Computed values

At the PBE level, TiV5B2 (Pmmn) shows a volume of the conventional unit cell (16 atoms) of 187.5 Å³. According to r2SCAN+U, SrFeSi2O6 (P63/mcm) has a volume of the conventional unit cell (Z = 2) of 233.0 Å³. According to PET-OMAD-S (machine-learned potential), MoW7 (#123) has a volume of the conventional unit cell of 125.3 Å³ and a number of atoms in the cell of 8. At the PBE+U level, Li4ScMn3O8 (C2/m) shows a volume of the conventional unit cell (Z = 2) of 310.4 Å³ and a volume per atom of 9.700 Å³. At the PBEsol level, PbSi8C (R3m) shows a volume of the conventional unit cell (hexagonal axes) of 583.9 Å³ and a number of atoms in the cell of 30. At the HSE06 level, MgSbTe2Br (#12) shows a volume of the conventional unit cell (20 atoms) of 648.5 Å³ and a volume per atom of 32.43 Å³. According to LDA, Lu2Pt3PdGa2 (P3m1) has a volume of the conventional unit cell (Z = 1) of 137.5 Å³. At the PBEsol level, KNi2Se2 (#139) shows a volume of the conventional unit cell (10 atoms) of 192.4 Å³. At the r2SCAN-L level, Na2HfF6 (#71) shows a volume of the conventional unit cell of 218.3 Å³ and a number of atoms in the cell of 18. At the PBEsol level, MgAuCuGa (F-43m) shows a volume of the conventional unit cell (16 atoms) of 244.0 Å³. According to HSE06, Pb4CdTe5 (#71) has a volume of the conventional unit cell (20 atoms) of 665.0 Å³. At the PBEsol level, YSO (#64) shows a volume of the conventional unit cell (24 atoms) of 386.8 Å³. According to PET-OMat-S (machine-learned potential), Y3PdMg2 (#123) has a volume of the conventional unit cell (Z = 1) of 151.8 Å³. At the HSE06 level, Sc3HfZr2Ni6 (C2/m) shows a volume of the conventional unit cell of 383.8 Å³ and a number of atoms in the cell of 24. At the LDA level, CaNiN (P42/mmc) shows a volume of the conventional unit cell of 83.61 Å³ and a number of atoms in the cell of 6. According to PBE, HfNbC2 (#59) has a volume of the conventional unit cell (Z = 2) of 94.84 Å³. At the r2SCAN+rVV10 level, HfNCl (R-3m) shows a volume of the conventional unit cell (hexagonal axes, 18 atoms) of 302.0 Å³ and a volume per atom of 16.78 Å³. According to r2SCAN+rVV10, KNbPSe5 (#12) has a volume of the conventional unit cell (Z = 4) of 888.0 Å³ and a volume per atom of 27.75 Å³. At the LDA level, L12 FePt3 (#221) shows a volume of the conventional unit cell of 56.04 Å³, a number of atoms in the cell of 4 and a volume per atom of 14.01 Å³. According to r2SCAN, BaAu2Cd3 (#12) has a volume of the conventional unit cell of 616.1 Å³ and a number of atoms in the cell of 24. According to r2SCAN+rVV10, CsB3Se5 (#4) has a volume of the conventional unit cell (Z = 2) of 468.4 Å³. At the r2SCAN level, Mn3FeNi2Ge2 (Fmmm) shows a volume of the conventional unit cell (Z = 4) of 394.2 Å³ and a volume per atom of 12.32 Å³. According to r2SCAN+rVV10, KCrS2 (#166) has a volume of the conventional unit cell (hexagonal axes) of 241.4 Å³ and a number of atoms in the cell of 12. At the PBE level, PrCr2Al9 (P6/mmm) shows a volume of the conventional unit cell (Z = 1) of 214.3 Å³.